{"compound": "Rb3MnO4", "space_group": "#11", "method": "DFT (PBE)", "volume of the conventional unit cell [Å³]": 334.4, "number of atoms in the cell": 16, "volume per atom [Å³]": 20.90}
{"compound": "Mg4Zn3O7", "space_group": "#160", "method": "CHGNet 0.3.0 (machine-learned potential)", "unit cell volume (hexagonal axes, 42 atoms) [Å³]": 414.0, "volume per atom [Å³]": 9.858}
{"compound": "Ta3Cr3N", "space_group": "#227", "method": "DFT (r2SCAN)", "unit cell volume [Å³]": 1484, "number of atoms in the cell": 112, "volume per atom [Å³]": 13.25}
{"compound": "NaIrS2", "space_group": "#194", "method": "PET-OMAD-S (machine-learned potential)", "unit cell volume (8 atoms) [Å³]": 141.6}
{"compound": "Ca2N", "space_group": "#205", "method": "r²SCAN+rVV10", "unit cell volume (Z = 4) [Å³]": 226.6}
{"compound": "YB6", "space_group": "#221", "method": "DFT (r2SCAN)", "volume of the unit cell (Z = 1) [Å³]": 68.39}
{"compound": "Cs2PdH2", "space_group": "I4/mmm", "method": "DFT (r2SCAN)", "unit cell volume (Z = 2) [Å³]": 270.1}
{"compound": "wurtzite CdTe", "space_group": "#186", "method": "DFT (PBEsol)", "unit cell volume [Å³]": 135.5, "number of formula units Z": 2}
{"compound": "rhombohedral perovskite BaCeO3", "method": "r²SCAN+U", "unit cell volume (hexagonal axes, Z = 6) [Å³]": 515.1}
{"compound": "V2CoSi2", "space_group": "Immm", "method": "hybrid DFT (HSE06)", "volume of the conventional unit cell [Å³]": 121.6, "number of formula units Z": 2}
{"compound": "Ba4SnBi", "space_group": "#141", "method": "DFT (r2SCAN)", "unit cell volume [Å³]": 1186, "number of atoms in the cell": 24, "volume per atom [Å³]": 49.42}
{"compound": "BaLu2PdO5", "space_group": "#127", "method": "DFT (PBEsol)", "cell volume V (Z = 2) [Å³]": 237.3}
{"compound": "TaZrWMo", "space_group": "#99", "method": "SCAN+rVV10", "volume of the unit cell [Å³]": 69.27, "number of formula units Z": 1}
{"compound": "Ag2MgF4", "space_group": "#55", "method": "DFT (PBE)", "unit cell volume (14 atoms) [Å³]": 197.7}
{"compound": "rock-salt HfN", "space_group": "Fm-3m", "method": "WC", "unit-cell volume (8 atoms) [Å³]": 91.80}
{"compound": "Ru6Ge2Si", "space_group": "P-6", "method": "PET-OMat-S (machine-learned potential)", "volume of the conventional unit cell [Å³]": 128.8, "number of atoms in the cell": 9}
{"compound": "Sn2GeSi7", "space_group": "#44", "method": "DFT (r2SCAN)", "unit cell volume [Å³]": 459.3, "number of atoms in the cell": 20}
{"compound": "NbO2", "space_group": "#141", "method": "hybrid DFT (HSE06)", "cell volume V (Z = 4) [Å³]": 139.7}
{"compound": "TiSnO4", "space_group": "I41md", "method": "r²SCAN+D3(BJ)-ATM", "unit cell volume [Å³]": 269.1, "number of formula units Z": 4, "volume per atom [Å³]": 11.21}
{"compound": "NiCr2SnO6", "space_group": "R3", "method": "hybrid DFT (HSE06)", "volume of the conventional unit cell (hexagonal axes) [Å³]": 309.4, "number of formula units Z": 3}
{"compound": "Cs2NaAt3", "space_group": "#164", "method": "DFT (LDA)", "unit cell volume (Z = 1) [Å³]": 285.9}
{"compound": "Mn2SiGe", "space_group": "#4", "method": "DFT (PBE)", "unit cell volume (8 atoms) [Å³]": 97.98}
{"compound": "ScPb2TaO6", "space_group": "#38", "method": "AM05", "unit-cell volume [Å³]": 272.5, "number of formula units Z": 2}
{"compound": "B2 ScZn", "method": "DFT (LDA)", "cell volume V (Z = 1) [Å³]": 34.49}